At the HISS level, tetragonal In3ZnCo4 (P4/mmm) shows a conventional cell volume (8 atoms) of 108.5 Å³. At the r2SCAN level, orthorhombic CaSr2F6 (Immm) shows a unit cell volume of 274.3 Å³ and a number of atoms in the cell of 18. According to r²SCAN+U, monoclinic V3CrLi4O8 (C2/m) has a unit cell volume (Z = 2) of 284.8 Å³. According to PBEsol, orthorhombic Pd2Ge (Pnma) has a volume of the unit cell (Z = 4) of 178.4 Å³. According to r2SCAN, trigonal Ga3IrTh5P3 (P3m1) has a volume of the conventional unit cell (Z = 1) of 286.3 Å³. At the PBE level, orthorhombic LiNaC2 (Imm2) shows a volume of the unit cell of 123.1 Å³ and a number of formula units Z of 2. According to r2SCAN, VRu3 (P63/mmc) has a volume of the conventional unit cell of 107.4 Å³, a number of formula units Z of 2 and a volume per atom of 13.42 Å³. At the r2SCAN level, Cu31Ag9 (P1) shows a unit-cell volume of 513.2 Å³ and a number of formula units Z of 1. At the PBE level, rhombohedral Cd3SrO4 (R-3m) shows a volume of the conventional unit cell (hexagonal axes) of 343.2 Å³ and a number of formula units Z of 3. According to revPBE, pyrope (Al2Mg3Si3O12) has a unit cell volume (160 atoms) of 1581 Å³ and a volume per atom of 9.880 Å³. According to r2SCAN, cubic Co2NbMg (Fm-3m) has a volume of the conventional unit cell (Z = 4) of 218.6 Å³. At the r²SCAN+rVV10 level, Cs2GdAlTe4 (I-42m) shows a conventional cell volume of 625.4 Å³ and a number of atoms in the cell of 16. According to r2SCAN, Fe2Ga (P-62m) has a volume of the conventional unit cell of 113.0 Å³, a number of atoms in the cell of 9 and a volume per atom of 12.56 Å³. According to PBEsol, monoclinic In6Se7 (P21/m) has a unit-cell volume (26 atoms) of 658.5 Å³. According to SevenNet-0+D3(BJ) (machine-learned potential), monoclinic BiSbSTeSe (Cm) has a conventional cell volume of 558.8 Å³ and a number of atoms in the cell of 20. At the PBEsol level, cubic ordered Co2Si0.75Ge0.25 (Pm-3m) shows a cell volume V of 144.3 Å³ and a number of atoms in the cell of 12. According to SevenNet-0 (machine-learned potential), trigonal CuNi3Ca2Ge2 (P3m1) has a unit cell volume (Z = 1) of 144.2 Å³ and a volume per atom of 18.03 Å³. At the r2SCAN level, rhombohedral ScBiO3 (R3c) shows a conventional cell volume (hexagonal axes, 30 atoms) of 413.7 Å³. At the r²SCAN+rVV10 level, triclinic CrAlCoBSe6 (P-1) shows a unit cell volume (Z = 2) of 413.6 Å³ and a volume per atom of 20.68 Å³. At the r2SCAN level, orthorhombic Ga5Pt2Sr (Immm) shows a cell volume (16 atoms) of 302.7 Å³. At the HSE06 level, Re2SiGe (P21) shows a conventional cell volume of 112.0 Å³, a number of formula units Z of 2 and a volume per atom of 14.00 Å³. According to HSE06, trigonal Al3Ga2InSb6 (P3m1) has a unit cell volume of 361.0 Å³ and a number of atoms in the cell of 12. At the r2SCAN level, tetragonal Bi2Ba3Se7 (I4/mmm) shows a unit cell volume of 800.6 Å³, a number of atoms in the cell of 24 and a volume per atom of 33.36 Å³. At the PET-OMAD-S (machine-learned potential) level, orthorhombic Ta2HfSi6 (C222) shows a unit cell volume (Z = 2) of 265.8 Å³ and a volume per atom of 14.77 Å³. At the PBEsol level, rhombohedral MgAg2C2O6 (R-3) shows a cell volume V (hexagonal axes) of 359.8 Å³ and a number of atoms in the cell of 33. According to EAM (force field), trigonal Cu2Pt (P-3m1) has a conventional cell volume of 37.33 Å³, a number of formula units Z of 1 and a volume per atom of 12.44 Å³. At the HSE06 level, tetragonal AlNi4Ta2Ge5 (I4/mmm) shows a cell volume of 328.3 Å³ and a number of atoms in the cell of 24. According to PET-OMat-S (machine-learned potential), orthorhombic CoRh (Cmmm) has a unit-cell volume of 52.58 Å³, a number of atoms in the cell of 4 and a volume per atom of 13.15 Å³. At the PET-OMat-S (machine-learned potential) level, In2GaAlP4 (Pm) shows a conventional cell volume of 188.5 Å³ and a number of atoms in the cell of 8. At the PBEsol+D3(BJ) level, tetragonal NpSi3 (P4/mmm) shows a conventional cell volume (Z = 1) of 59.13 Å³ and a volume per atom of 14.78 Å³. According to PET-OMat-S (machine-learned potential), rhombohedral Mn3MgNa2O8 (R-3m) has a cell volume (hexagonal axes, 42 atoms) of 479.0 Å³. According to PBEsol, monoclinic Sc3As2S (C2/c) has a unit cell volume (24 atoms) of 455.4 Å³.